First-principles data

CoCu5Ni2 (I4/mmm) by SevenNet-l3i5 (machine-learned potential) => incompressibility 162 GPa
Ti2Mo (C2/m) by HSE => N(E) within ~0.2 eV of EF 0.755 states/eV per atom
FrAgPuS3 (Cmcm) by r2SCAN+rVV10 => magnetisation μ0M 0.28 T
Cr4BC (P4/nbm), 1/1 superlattice by SevenNet-0 (machine-learned potential) => isotropic shear modulus μ (Hill approximation) 105.9 GPa, Young's modulus E in the Hill approximation 285.5 GPa, Hill-averaged Poisson ratio 0.348, polycrystalline longitudinal elastic wave velocity vl 8.043 km s⁻¹, speed of sound (shear waves, polycrystal) 3.879 km s⁻¹, Debye temperature from elastic wave velocities 622.3 K
BaCd2P2 (P-3m1), -3% biaxial strain in the (11-20) plane by GGA-PBEsol => lowest ω_opt(Γ) (< 0 if imaginary) 70.95 cm^-1
Sc6RuAs2 (P-62m) by r²SCAN => mean atoms-in-molecules (AIM) charge on Sc 1.34 e, mean atoms-in-molecules (AIM) charge on Ru -3.69 e, mean atoms-in-molecules (AIM) charge on As -2.17 e
La3CO2 (Immm) by r²SCAN => ρλ along the worst axis 22.3 ×10⁻¹⁶ Ω m²
Ruddlesden-Popper Sr2ZrO4 (I4/mmm), mobile electrons by HSE06 + spin-orbit coupling => Seebeck coefficient at 600 K and a carrier concentration of 1e+18 cm⁻³ -582 uV/K, Seebeck coefficient at 600 K and a carrier concentration of 1e+19 cm⁻³ -384 uV/K, Seebeck coefficient at 600 K and a carrier concentration of 1e+20 cm⁻³ -188 uV/K, Seebeck coefficient at 600 K and a carrier concentration of 1e+21 cm⁻³ -35 uV/K
SrY3In2 (Pmc2_1) by r²SCAN => mean atoms-in-molecules (AIM) charge on Sr 1.13 e, mean atoms-in-molecules (AIM) charge on Y 1.25 e, mean atoms-in-molecules (AIM) charge on In -2.44 e
Li6Ho(BO3)3 (P2_1/c), F substituting for O, Wyck. 4e, frac. coords [0.41, 0.55, 0.32] by HSE (remark: 4f levels left out) => transition level (+1/-1) above Ev 4.98 eV, transition level (+1/-1) below Ec 1.61 eV
Ti2RhGa (P4/mmm) by r²SCAN => 400–700 nm absorption cross section per volume of a sphere in water in the small-particle limit 16 μm²/μm³, 700–1350 nm absorption cross section per volume of a sphere in water in the small-particle limit 4.9 μm²/μm³
rocksalt argentous fluoride (Fm-3m) by HSE => calculated Eg 1.49 eV [observed: band gap = 2.8 eV]
Mg2(PO4)(OH)·3H2O (P21/c) by r²SCAN => elastic shear modulus 30.9 GPa, Young's modulus 78.3 GPa, Poisson's ratio σ 0.27, theoretical density 2.33 g/cc, modulus of hydrostatic compression 54.3 GPa, universal anisotropy 0.47
HfTaAl2 (P4/mmm) by r²SCAN => mean atoms-in-molecules (AIM) charge on Hf 0.91 e, mean atoms-in-molecules (AIM) charge on Ta -0.54 e, mean atoms-in-molecules (AIM) charge on Al -0.18 e
AgZn6Al (P4/mmm) by r²SCAN => 400–700 nm absorption cross section per volume of a sphere in water in the small-particle limit 8.1 μm²/μm³, 700–1350 nm absorption cross section per volume of a sphere in water in the small-particle limit 0.95 μm²/μm³
Rh3Ge2Si (P1) by r²SCAN => elastic shear modulus 57 GPa, Young's modulus 137 GPa
AgMo6Se8 (R-3) by r²SCAN => ε′(633 nm) 16, imaginary permittivity ε″ at 633 nm 10
ML SnSe/PdTe2 by r2SCAN+rVV10 with HSE06 band edges (remark: this method failed a lab check: a barrier's change between two contacts, against spectra) => Ec − EF at the interface 1.10 eV, EF − Ev at the interface 0.446 eV
C9H16N2O6 (Cc) by r2SCAN+rVV10 => ΔE(VB1–VB2) 0.00 eV
La4Sb2AsTe (P2/m) by r2SCAN+rVV10 => R(450 nm) 34 %, R(550 nm) 34 %, R(633 nm) 33 %, R(650 nm) 33 %
ordered W0.5Mo0.5Se0.5S1.5 (P3m1), vacancy on the Se sublattice, 1a site at x = 0, y = 0, z = 0.81, growth conditions giving the lowest defect formation energy by r2SCAN+rVV10 with HSE06 band edges => E_form at the VBM (q = 0) 1.48 eV, E_form at the VBM (q = -1) 2.69 eV
SrPt3 (R-3m), neutral vacancy on the Pt sublattice (site 3 of 3), 36-site supercell, μ_Pt at the Pt-rich limit by PET-OMAD-S (machine-learned potential) => formation enthalpy 1.90 eV
β-(Al0.125Ga0.875)2O3/β-Ga2O3 heterojunction grown on β-Al1.25Ga0.75O3(010) by a dielectric-dependent hybrid + spin-orbit coupling => CBO (second layer − the first layer) -0.262 eV, calculated band gap of the first layer 5.501 eV, calculated band gap of the second layer 5.260 eV
Sc2InO (Cmcm) by r²SCAN => avg. Im ε_inter for λ from 800 to 2500 nm 25